DFT results

[r2SCAN shifted to the HSE06 gap] zinc nitride fluoride (Pna21, #33): long-wavelength refractive index = 1.80, high-frequency relative permittivity = 3.24, refractive index n (λ = 589 nm) = 1.85, birefringence Δn at long wavelengths = 0.033, birefringence (λ = 589 nm) = 0.030, reciprocal dispersive power = 21
[HSE06] Ag6CoF12 (silver cobalt fluoride) (P-1, #2): calculated energy gap for one spin direction = 2.57 eV
[r2SCAN] Ti-Mo-Pd compound TiMoPd6 (Pmm2, #25): calculated energy gap = 0.0 eV
[r2SCAN+U] K3LiV2Cl9 (potassium lithium vanadium chloride) (C2/m, #12): E_form = -1.9 eV atom⁻¹
[r2SCAN] FeCo5Si2 (iron cobalt silicide) (P4/mmm, #123): total magnetic moment per atom = 1.2 Bohr magnetons per atom
[optB86b-vdW] KEuPSe4 (P21/m): total magnetic moment per atom = 1.0 Bohr magnetons per atom
[r2SCAN] Ti6Ge5 (titanium germanide) (Ibam, #72), (110) face, outermost layer Ge, subsurface Ge and Ge: workfunction = 4.8 eV
[r2SCAN] Sr-Zn-Sn compound Sr2Zn2Sn (C2/m, #12): Zn 3d PDOS per atom integrated over occupied states = 10, barycentre of the filled part of the Zn 3d band referenced to the Fermi energy = -7.38 eV, Sn 5s PDOS per atom integrated over occupied states = 1.7, barycentre of the filled part of the Sn 5s band referenced to the Fermi energy = -7.27 eV, Sn 5p PDOS per atom integrated over occupied states = 4.2, barycentre of the filled part of the Sn 5p band referenced to the Fermi energy = -1.99 eV
[r2SCAN+rVV10] YSb3Te6 (P21/m, #11): E_form = -0.5 eV atom⁻¹
[HSE06+BSE] barium magnesium tetrafluoride (Cmcm, #63): binding energy E_b of the lowest-energy direct exciton = 1.399 eV, lowest bright exciton energy = 7.902 eV, index of refraction n at a wavelength of 589 nm accounting for electron-hole attraction = 1.541; vs experimental value: BaMgF4 (Cmc21): refractive index = 1.4705 (single crystal, at 480.125 nm, middle principal value, 295 K)
[PET-OMat-S+D3(BJ) (machine-learned potential)] BeHg3TeSe3 (Cm, #8): mean atomic volume = 27 Å3/atom
[a learned potential, on a structure that it relaxed and DFT didn't] TaNi2 (I4/mmm), partner: Zn(0001): interfacial work of adhesion to (0001)-oriented zinc, with both relaxation and energies from an ML potential rather than DFT = 2.93 J/m2, W_ad/W_coh with Zn(0001) (MLIP energies and geometry, not DFT-relaxed) = 2.43, interfacial energy γ_int against Zn(0001) computed and optimized with a machine learning interatomic potential without DFT optimization = 0.25 J/m2
[r2SCAN] Li2CdGeS4 (Pmn21): bulk modulus B_0 = 42 GPa
[r2SCAN] Mo3MnAl2C2 (molybdenum manganese aluminum carbide) (P3m1, #156): volume scaling exponent of the magnetic moment = 2.26, bulk modulus = 181 GPa
[r2SCAN with HSE06 band edges] Ti3O3N2 (Cm, #8), O_N defect, 2a (0.82, 0, 0.06) (remark: further charges may be stable): unpaired-spin count for q = +1 = 0.00, unpaired-spin count for q = 0 = 1
[r2SCAN] Ti-Ir-Pd compound Ti4IrPd (P4/mmm, #123): unscreened intraband plasma energy = 3.80 eV, smallest eigenvalue of the unscreened plasma frequency tensor = 2.72 eV, energy of the lowest-lying plasmon = 11.40 eV, absorptance averaged over the solar spectrum in the opaque limit = 40 %, visible light transmission (VLT) through a 10 nm film = 15 %, spectral extent of optical hyperbolicity = 0.00 eV